First-principles data

Al$_{3}$AgAs$_{2}$Te$_{2}$ in P$\bar{4}$m2, -1.6% (100) biaxial strain by PBEsol → calculated band gap E$_{g}$ 0.61 eV
Rh6BSb2 in C2/m by r²SCAN → calculated band gap E$_{g}$ 0.00 eV
Pd$_{9}$Sb$_{2}$Te in P4/mmm by HSE06 → calculated band gap E$_{g}$ 0.00 eV
Li$_{2}$KSbSeS$_{3}$ in Cm by HSE06 → calculated band gap E$_{g}$ 2.94 eV
Cu3In2ScO6 in C2/m, on the lattice of Cu3In2AlO6 by HSE06 → calculated band gap E$_{g}$ 2.69 eV
AcAsS in P2$_{1}$/m by r2SCAN+rVV10 → calculated band gap E$_{g}$ 0.00 eV
Ga$_{15}$TlS$_{16}$ in P3m1 by HSE06+D3 → calculated band gap E$_{g}$ 2.11 eV
MnCrTaTi in F$\bar{4}$3m by r²SCAN → calculated band gap E$_{g}$ 0.00 eV
CuCo in P$\bar{3}$m1 by r²SCAN → calculated band gap E$_{g}$ 0.00 eV
Fe3AlSi2 in P4/mmm, (110) surface, 5.8 Å film by r²SCAN (remark: doubtful) → calculated band gap E$_{g}$ 0.00 eV
Pb2CdSnS4 in Pmm2 by HSE06 → calculated band gap E$_{g}$ 0.15 eV
SeO2 in P42/mbc by r2SCAN+D3(BJ) → calculated band gap E$_{g}$ 3.97 eV
Zr$_{3}$NO in R$\bar{3}$ by PBEsol → calculated band gap E$_{g}$ 0.00 eV
FeSi (iron monosilicide) in Pm$\bar{3}$m, +1.5% (111) biaxial strain by HSE06 → calculated band gap E$_{g}$ 0.00 eV; vs observed: unstrained FeSi (cubic, P213): band gap 0.06 eV (approximate, below 100 K; gap closes at higher temperature)
BiScSeTe$_{2}$ in R$\bar{3}$m by HSE06+D3(BJ) → calculated band gap E$_{g}$ 0.52 eV
In3GaP3Bi in Pmm2 by vdW-DF-C09 → calculated band gap E$_{g}$ 0.00 eV
SnNiMgO$_{4}$ in Imma by r²SCAN → calculated band gap E$_{g}$ 1.76 eV
stannite SnHgCu$_{2}$Te$_{4}$, +3% (100) biaxial strain by HSE06 → calculated band gap E$_{g}$ 0.17 eV
GdBaLiS$_{3}$ in Cmcm by HSE06 → calculated band gap E$_{g}$ 2.77 eV
MgCa$_{2}$P$_{2}$ in Cmc2$_{1}$ by HSE06 → calculated band gap E$_{g}$ 2.13 eV
GaInSc$_{2}$S$_{6}$ in Pm by DD-PBE0 → calculated band gap E$_{g}$ 2.99 eV
MnNi7 in Fm-3m, -2.25% biaxial strain in the (001) plane by PBEsol+SOC → calculated band gap E$_{g}$ 0.00 eV
β-hafnium oxyphosphate by HSE06 → calculated band gap E$_{g}$ 6.74 eV
Li3BiO4 in I4/mmm by HSE06 → calculated band gap E$_{g}$ 2.45 eV